First-principles data

cubic intermetallic Sr8Co3Ru in Pm-3m, #221, same cell size and shape as Sr8RuIr3 by MACE-MPA-0 (machine-learned potential) → lowest optical phonon at the zone centre (negative if imaginary) -33.62 cm⁻¹
Rb3Ta(O2)4 in I-42m by r2SCAN meta-GGA → elastic constant (C11) 77.9 GPa, elastic constant (C12) 25.4 GPa, elastic constant (C13) 15.9 GPa, elastic constant (C33) 48.8 GPa, elastic constant (C44) 11.0 GPa, elastic constant (C66) 13.5 GPa
hexagonal scandium gallium antimonide Sc10Ga3Sb3 in P-62m, #189, neutral Ga-on-Sb antisite defect, 32-atom supercell, elemental reference states by r2SCAN meta-GGA → formation energy 0.91 eV
AgAu in I41/amd by r2SCAN meta-GGA → states at the Fermi level 0.25 per eV per atom
hexagonal CrP3O9 in P-6c2, #188 by r²SCAN+U (remark: has imaginary modes; without LO-TO splitting) → highest zone-center phonon 1362 cm-1
orthorhombic ordered Ga0.5Al0.5N in Pmc2_1, #26, neutral vacancy on the Ga sublattice, gallium chemical potential at its upper limit by r2SCAN meta-GGA → unrelaxed formation energy 8.06 eV, change of net moment 3 μB
Ag2CuF6 in P21/c by HSE06 hybrid DFT → calculated gap of one spin 5.25 eV
trigonal thallium chromium osmium oxide TlCrOsO6 in P312, #149 by r2SCAN meta-GGA → field gradient Vzz (Cr) -0.83 ×10²¹ V/m², field gradient's asymmetry (Cr) 0.81, quadrupole coupling size (Cr) 3.00 MHz, highest NQR line (Cr) 1.66 MHz
rhombohedral zirconium telluride Zr2Te3(0001) slab in R-3, #148, half a layer of Zr termination above 3 Te by r²SCAN+rVV10 → surface energy 0.75 J/m2
cubic strontium germanide Sr2Ge in Fm-3m, #225 by DFT (PBEsol) → shear modulus (Hill average) 17.67 GPa, Young's modulus (Hill average) 44.21 GPa, elastic constant C11 65.25 GPa, elastic constant C12 11.77 GPa, elastic constant C44 13.31 GPa
epsilon-Fe2N, Pt in dilute solid solution by r2SCAN meta-GGA (remark: it replaces Fe) → heat of solution at saturation 2.06 eV, change of volume 7.9 Å³ per solute atom
monoclinic lanthanum cerium nitride LaCe5N6 in C2/m, #12 by r2SCAN meta-GGA → magnetic moment 0.28 μB/atom
trigonal Ga2Al4P5As in P3m1, #156 by r2SCAN meta-GGA → volume 20.8 Å³/atom
monoclinic AgBO2 in C2/c, #15 by r²SCAN+rVV10 → formation energy -1.62 eV/atom
tetragonal intermetallic Ti3Zn2Ga in P4/mmm, #123 by r²SCAN+D3(BJ)+SOC (remark: doubtful: it includes the strain energy of another functional's geometry) → formation energy -0.34 eV/atom
orthorhombic RbHS in Cmcm, #63, at p = 4.5 GPa by DFT (PBEsol) → calculated smallest direct gap 3.071 eV
Ba2ScTiO6 in Fm-3m, on the lattice of Ba2ScSnO6 by HSE06 hybrid DFT → calculated band gap 0.00 eV
trigonal lanthanum aluminum germanide LaAl2Ge2(10-10) slab in P-3m1, #164, half a layer of La termination above AlGe by r2SCAN meta-GGA → outer atoms move out from slab middle (La) -0.22 Å
MgTiAs2O6 in P3m1 by r2SCAN meta-GGA → electronic permittivity 4.35, lowest optical vibration at Γ 103 cm⁻¹, highest vibration at Γ, with the longitudinal shift 882 cm⁻¹
monoclinic hafnium vanadium germanide HfVGe4 in C2/m, #12 by DFT-LDA → density of states within about 0.2 eV of the Fermi level 0.508 states/eV per atom
orthorhombic copper magnesium tin telluride Cu2MgSnTe4 in Pmn2_1, #31 by r²SCAN+rVV10 → energy above hull 35 meV/atom, cohesive energy 3.29 eV/atom, density 5.49 g/cm³, formation energy with spin-orbit coupling -0.341 eV/atom
C7H4Cu2N6 in P212121 by HSE06 hybrid DFT → calculated band gap 3.02 eV
orthorhombic BaB2Se6 (001) on top of rhombohedral Ca2PI (10-11) by r²SCAN+rVV10 with HSE06 band edges → valence offset (film less substrate) -1.58 eV, conduction offset (film less substrate) -1.31 eV
stannite CuZn2GaS4, N substitutional on S, in the growth limit that most favours this defect by r²SCAN with HSE06 band edges (remark: further charges may be stable) → formation energy with Fermi level at valence band top (charge 0) 2.46 eV, formation energy with Fermi level at valence band top (charge -1) 3.12 eV
tetragonal palladium tin telluride Pd5SnTe in P4/mmm, #123 by r2SCAN meta-GGA → bulk modulus 136 GPa
monoclinic In4P6N12S in Cm, #8, p-type carriers by r²SCAN + SOC (remark: The undoped crystal's own electrons and holes change the coefficient by 10 μV/K or more up to 10¹⁹ per cm³ at 900 K, and the second set's often at heavier doping and lower temperature too. Those values hang on the gap, and on giving electrons and holes the same relaxation time. r2SCAN usually makes a gap too narrow. HSE06 gives these bands a gap of 1.52 eV) → Seebeck coefficient at 300 K (doping 1e+18 per cm³) 625 μV/K, Seebeck coefficient at 300 K (doping 1e+19 per cm³) 427 μV/K, Seebeck coefficient at 300 K (doping 1e+20 per cm³) 236 μV/K, Seebeck coefficient at 300 K (doping 1e+21 per cm³) 78 μV/K
Cu(BF4)F in C2/c by GW (G0W0 from r²SCAN) → quasiparticle weight at valence top 0.69, quasiparticle weight at conduction bottom 0.68
In2VO5 in Cmcm by r²SCAN+U → mean Bader charge (In) 1.97 e, mean Bader charge (V) 2.24 e, mean Bader charge (O) -1.24 e
tetragonal intermetallic CuInAl in P4/nmm, #129 by r2SCAN meta-GGA → volume 18.1 Å³/atom
CrVO4-type InPO4 in Cmcm, Mg on In's site by DD-RSH-CAM (remark: further charges may be stable) → transition level above valence band (0/-1) 2.24 eV, transition level below conduction band (0/-1) 4.38 eV
tetragonal copper aluminum sulfide CuAlS2 in P-4m2, #115, at p = 6 GPa by r2SCAN meta-GGA → mean lattice thermal conductivity at 300 K 13.02 W/(m K), lattice thermal conductivity across the c axis at 300 K 14.15 W/(m K), lattice thermal conductivity along the c axis at 300 K 10.76 W/(m K), mean lattice thermal conductivity at 300 K with a single isotope of each element 13.16 W/(m K)
cubic ordered W0.25Mo0.75 in Fm-3m, #225 by PBEsol + SOC → phonon energy below which half of the resistivity at 77 K lies 22 meV